First-principles data

cubic Cr4CoZnO8 [F-43m] by r²SCAN+U => total magnetic moment per atom 0.00 μB/atom
orthorhombic Hf4CaN6 [Cmcm] by PBE0 => total magnetic moment per atom 0.00 μB/atom